Formula, Space group, Functional, ΔHf [eV per atom]
LaFI2, R3m, SevenNet-0+D3(BJ) (machine-learned potential), -2.7